Calculated properties

| formula | symmetry | system | method | adsorption energy of whole NH3 in r2SCAN [eV] |
|---|---|---|---|---|
| TbDy | P-6m2 | (0001) surface | r2SCAN meta-GGA | -0.86 |
| trigonal SrY2Se3 | No. 164 | (10-12) face | r2SCAN meta-GGA | -0.91 |